{"compound": "Ag4MgP2", "space_group": "#166", "method": "r²SCAN", "remark": "elastically unstable", "mass per unit volume [g/cm³]": 6.99}
{"compound": "ordered Cs1.5Rb0.5N3Br", "space_group": "#75", "method": "r²SCAN", "remark": "doubtful", "directionally averaged hole effective mass (harmonic mean) [m_0]": 3.221}
{"compound": "copper thiophosphate (Cu3PS4)", "space_group": "#121", "method": "r2SCAN shifted to the HSE06 gap", "refractive index n (λ → ∞)": 2.83, "ε_inf": 8.00, "optical constant n at 589 nm": 3.17, "birefringence Δn at long wavelengths": 0.031, "birefringence at 589 nm": 0.027, "threshold energy for direct absorption of 1 per micrometer [eV]": 2.38}
{"compound": "As4Ca2Ni3Zn", "space_group": "#115", "method": "r²SCAN", "elastic modulus c11 [GPa]": 143, "elastic modulus c12 [GPa]": 66.9, "elastic modulus c13 [GPa]": 75.8, "elastic modulus c33 [GPa]": 162, "elastic modulus c44 [GPa]": 43.7, "elastic modulus c66 [GPa]": 28.8}
{"compound": "C2Mo3Sn2Ti", "space_group": "#156", "method": "GGA-PBEsol", "bulk modulus K [GPa]": 183}
{"compound": "ordered CuIn0.5Ga0.5Se2", "space_group": "#121", "method": "N12", "mean atomic volume [Å³/atom]": 22.9}
{"compound": "LiInF4", "space_group": "Pbcn", "system": "at 300 K", "method": "r²SCAN", "phonon thermal conductivity along the a axis [W/m·K]": 4.3, "lattice thermal conductivity along [010] [W/m·K]": 1.8, "lattice thermal conductivity along [001] [W/m·K]": 3.6}
{"compound": "tantalum pentoxide (Ta2O5)", "space_group": "#5", "system": "free carriers (electrons)", "method": "r2SCAN + SOC", "thermopower at 600 K for a doping level of 1e+18 cm⁻³ [μV/K]": -694, "thermopower at 600 K for a doping level of 1e+19 cm⁻³ [μV/K]": -496, "thermopower at 600 K for a doping level of 1e+20 cm⁻³ [μV/K]": -302, "thermopower at 600 K for a doping level of 1e+21 cm⁻³ [μV/K]": -138}
{"compound": "BiS2", "space_group": "P21/c", "method": "r2SCAN+rVV10", "magnetic moment [μB/atom]": 0.00}
{"compound": "Bi4Co3NiZr4", "space_group": "#215", "method": "vdW-DF3-opt2", "theoretical band gap [eV]": 0.00}
{"compound": "PrZn3", "space_group": "#62", "method": "r²SCAN", "temperature coefficient of resistivity at 300 K [% per K]": 0.34, "electrical resistivity at 77 K [micro-ohm cm]": 19, "8 nm wire resistivity at 300 K along the best of three axes [micro-ohm cm]": 99, "current-weighted carrier mean free path ℓ (300 K) [nm]": 2.4, "Drude scattering time τ at 300 K [fs]": 5.2, "electronic contribution to the thermal conductivity at 300 K (Wiedemann–Franz law) [W/m·K]": 8.1}
{"compound": "(010)-oriented CuNi6Zr2 surface", "space_group": "#12", "system": "spin polarization neglected", "method": "r²SCAN", "surface energy [J/m²]": 2.35}
{"compound": "AsBrCl2Zn3", "space_group": "#6", "method": "LDA", "average electron effective mass [m_0]": 0.19}
{"compound": "Cs3Rb2AgCl6", "space_group": "C2/m", "method": "r2SCAN+rVV10", "average electron effective mass [m_0]": 0.46}
{"compound": "FeGa2S4", "space_group": "I-42m", "method": "HSE", "theoretical min. direct gap [eV]": 2.82}
{"compound": "aluminum fluoride (AlF3)", "space_group": "#204", "system": "evaluated at temperature T = 300 K", "method": "r²SCAN", "median mean free path of heat-carrying phonons [nm]": 9.6, "median speed of heat-carrying phonons [km s⁻¹]": 3.5, "τ_median of heat-conducting phonons [ps]": 3.2}
{"compound": "CuO8Se2Tl", "space_group": "#148", "method": "r²SCAN", "effective density of states for holes at T = 300 K [cm^-3]": 5.1e+20, "separation of the two highest valence bands in the VBM spin channel [eV]": 0.46, "splitting between the highest spin-up and highest spin-down valence states [eV]": 0.06}
{"compound": "K2NiS4V", "space_group": "#70", "method": "r2SCAN+rVV10", "enthalpy of formation [eV atom⁻¹]": -1.17}
{"compound": "Co2Ni8Pt", "space_group": "#12", "method": "r²SCAN", "remark": "metallic, and in good metals electrons carry most of the heat", "K/μ": 2.22, "longitudinal sound velocity [km s⁻¹]": 5.79, "transverse elastic wave velocity vt [km s⁻¹]": 3.07, "mean sound velocity vm [km s⁻¹]": 3.43, "ΘD [K]": 459, "κL,min [W/m·K]": 1.3}
{"compound": "ZnCo2Te4", "space_group": "Fd-3m", "system": "at 300 K", "method": "r²SCAN", "cubic anharmonic force as a percentage of the harmonic force at classical thermal displacements": 16, "percent 4-phonon contribution to τ⁻¹ of heat-carrying phonons": 4, "percentage contribution of tunneling to thermal conductivity": 1}
{"compound": "Ni3IrB2", "space_group": "C2/m", "method": "r²SCAN", "lightness in the CIE L*a*b* color space": 77, "CIELAB a* (+ red, − green)": 2, "b* value": 4, "colour coordinate C* (CIELAB)": 4}
{"compound": "ZrGe", "space_group": "Cmcm", "system": "(010) surface, 10.1 Å film", "method": "HSEsol+SOC", "remark": "doubtful: it includes the strain energy of another functional's geometry", "surface energy [J/m²]": 1.69}
{"compound": "GaNi4Sc5", "space_group": "#123", "method": "r²SCAN", "plasma frequency along the a axis [eV]": 5.5, "plasma energy along the c axis [eV]": 4.5}
{"compound": "C16H21BrO", "space_group": "#4", "method": "r2SCAN+rVV10", "occupation n_2p per C atom": 2.9, "carbon 2p band centre (filled states only, valence band top at zero) [eV]": -4.99, "occupation n_1s per H atom": 0.7, "hydrogen 1s band centre (filled states only, valence band top at zero) [eV]": -5.51, "occupation n_2p per O atom": 4.1, "oxygen 2p band centre (filled states only, valence band top at zero) [eV]": -4.87}
{"compound": "Be13Zr", "space_group": "#226", "method": "r²SCAN", "volume-normalized absorption cross section of a small nanosphere in water (400–700 nm) [μm²/μm³]": 12, "volume-normalized absorption cross section of a small nanosphere in water (700–1350 nm) [μm²/μm³]": 8.7}
{"compound": "scandium selenite (Sc2(SeO3)3)", "space_group": "#176", "method": "r2SCAN shifted to the HSE06 gap", "threshold energy for direct absorption of 1 per micrometer [eV]": 6.03, "theoretical optical absorption onset relative to Eg [eV]": 0.32, "threshold energy for direct absorption of 10 per micrometer [eV]": 6.32, "direct contribution to the absorption coefficient at 589 nm [per μm]": 0.00, "maximum theoretical PV efficiency for a 0.5-micrometer-thick absorber (direct absorption only) [%]": 0.0}
{"compound": "HfPdZn", "space_group": "#123", "method": "r²SCAN", "theoretical band gap with SOC [eV]": 0.00}
{"compound": "Rh2SbSi", "space_group": "#31", "method": "r²SCAN", "DOS at the Fermi level (SOC included) [per eV per atom]": 0.21}
{"compound": "Mn4FeRh5", "space_group": "P4/mmm", "method": "r²SCAN", "bulk modulus K [GPa]": 190}
{"compound": "C10H10Br4", "space_group": "#14", "method": "r2SCAN + SOC", "valence-band spin-splitting energy [meV]": 0.00, "valence-band spin-splitting strength αv [eV Å]": 0.00, "spin splitting of the conduction band [meV]": 0.00, "conduction-band spin-splitting coefficient α [eV Å]": 0.00}
{"compound": "CrB-type scandium monosilicide", "system": "-1% strain applied along the [010] axis", "method": "AM05", "electronic density of states near the Fermi level (within about 0.2 eV) [states/eV per atom]": 0.528, "average vF [10⁵ m/s]": 4.266}
{"compound": "GaI4KTl2", "space_group": "#10", "method": "r2SCAN+rVV10", "magnitude of CQ(Ga) [MHz]": 0.779, "maximum gallium nuclear quadrupole resonance (NQR) frequency [MHz]": 0.389}